DFT results

We ran HSE06 hybrid DFT on LiSeBr<sub>4</sub> [P-1] and found that its magnitude of the largest Se magnetic moment within atomic spheres is 0.33 μB.
When RhZn5 [Immm] is calculated with r2SCAN meta-GGA, the free-carrier plasma frequency is 5.25 eV, the rms band velocity at the Fermi level is 8.65 ×10⁵ m/s, the resistivity–mean free path product (ρλ) is 16.0 ×10⁻¹⁶ Ω m², the min. plasma freq. is 4.02 eV, the highest plasma frequency ω<sub>p</sub> in any direction is 6.39 eV and the ρλ product along the best axis is 11.1 ×10⁻¹⁶ Ω m².